First-principles data

Formula  Symmetry  Theory  Result
Rb3Sn2(SO4)2Cl3  C2/m  r2SCAN meta-GGA  electron density of states mass 1.7 m_e; effective density of conduction states at 300 K 5.3e+19 per cm³; distance to the next conduction band 0.50 eV; hole mass 1.1 m_e; hole density of states mass 2.5 m_e; effective density of valence states at 300 K 1e+20 per cm³
KPtAgH6  P312  r2SCAN meta-GGA  electron density of states mass 1.3 m_e; effective density of conduction states at 300 K 3.7e+19 per cm³; distance to the next conduction band 1.88 eV; hole mass 0.71 m_e; hole density of states mass 1.4 m_e; effective density of valence states at 300 K 4e+19 per cm³
BiScCr2O6  R3  r2SCAN+U  electron density of states mass 4.1 m_e; effective density of conduction states at 300 K 2.1e+20 per cm³; distance to the next conduction band of its spin 0.16 eV; hole mass 4.7 m_e; hole density of states mass 4.1 m_e; effective density of valence states at 300 K 2.1e+20 per cm³
spinel CoFe2O4  Fd-3m  r2SCAN+U  electron density of states mass 1.5 m_e; effective density of conduction states at 300 K 4.6e+19 per cm³; distance to the next conduction band of its spin 0.00 eV; distance to the conduction bottom of the other spin 2.23 eV; hole mass 1.8 m_e; hole density of states mass 2.3 m_e
CdBe4Te5  I-4m2  r2SCAN+rVV10  electron density of states mass 0.71 m_e; effective density of conduction states at 300 K 1.5e+19 per cm³; distance to the next conduction band 0.27 eV; hole mass 0.58 m_e; hole density of states mass 1.3 m_e; effective density of valence states at 300 K 3.8e+19 per cm³
Rb2NaSbCl6  Fm-3m  r2SCAN+rVV10  electron density of states mass 1.6 m_e; effective density of conduction states at 300 K 5.1e+19 per cm³; distance to the next conduction band 0.74 eV; hole mass 2.5 m_e; hole density of states mass 8.5 m_e; effective density of valence states at 300 K 6.2e+20 per cm³
KBe2InF8  C2/m  r2SCAN meta-GGA  electron density of states mass 0.96 m_e; effective density of conduction states at 300 K 2.4e+19 per cm³; distance to the next conduction band 2.95 eV; hole mass 13 m_e; hole density of states mass 15 m_e; effective density of valence states at 300 K 1.4e+21 per cm³
AgGaCl4  P-42c  r2SCAN+rVV10  electron density of states mass 0.46 m_e; effective density of conduction states at 300 K 7.9e+18 per cm³; distance to the next conduction band 0.98 eV; hole mass 7.4 m_e; hole density of states mass 14 m_e; effective density of valence states at 300 K 1.3e+21 per cm³
C13H23ClO  P2_1  r2SCAN+rVV10  electron density of states mass 9.1 m_e; effective density of conduction states at 300 K 6.9e+20 per cm³; distance to the next conduction band 0.00 eV; hole mass 19 m_e; hole density of states mass 12 m_e; effective density of valence states at 300 K 1.1e+21 per cm³
chalcopyrite-type BeSiP2  -  r2SCAN meta-GGA  electron density of states mass 1.1 m_e; effective density of conduction states at 300 K 3.1e+19 per cm³; distance to the next conduction band 0.00 eV; hole mass 0.43 m_e; hole density of states mass 1.5 m_e; effective density of valence states at 300 K 4.5e+19 per cm³
AgInHfTe3  P2_1/m  r2SCAN+rVV10  electron density of states mass 1.3 m_e; effective density of conduction states at 300 K 3.8e+19 per cm³; distance to the next conduction band 0.09 eV; hole mass 0.52 m_e; hole density of states mass 1.0 m_e; effective density of valence states at 300 K 2.6e+19 per cm³
In3SeF7  P3m1  r2SCAN+rVV10  electron density of states mass 0.55 m_e; effective density of conduction states at 300 K 1e+19 per cm³; distance to the next conduction band 2.59 eV; hole mass 4.1 m_e; hole density of states mass 11 m_e; effective density of valence states at 300 K 9.2e+20 per cm³
Na6AlF12  R-3  r2SCAN meta-GGA  electron density of states mass 2.2 m_e; effective density of conduction states at 300 K 8.2e+19 per cm³; distance to the next conduction band of its spin 0.36 eV; hole density of states mass 21 m_e; effective density of valence states at 300 K 2.5e+21 per cm³; distance to the next valence band of its spin 0.01 eV
Li5AlCl8  Cmmm  r2SCAN meta-GGA  electron density of states mass 1.5 m_e; effective density of conduction states at 300 K 4.5e+19 per cm³; distance to the next conduction band 1.53 eV; hole mass 3.3 m_e; hole density of states mass 7.1 m_e; effective density of valence states at 300 K 4.8e+20 per cm³
SrSc2O4  Fd-3m  r2SCAN meta-GGA  electron density of states mass 1.5 m_e; effective density of conduction states at 300 K 4.6e+19 per cm³; distance to the next conduction band 0.00 eV; hole mass 1.7 m_e; hole density of states mass 6.1 m_e; effective density of valence states at 300 K 3.8e+20 per cm³
C14H15ClN2O2S  P-1  r2SCAN+rVV10  electron density of states mass 5.6 m_e; effective density of conduction states at 300 K 3.3e+20 per cm³; distance to the next conduction band 0.04 eV; hole mass 13 m_e; hole density of states mass 7.4 m_e; effective density of valence states at 300 K 5e+20 per cm³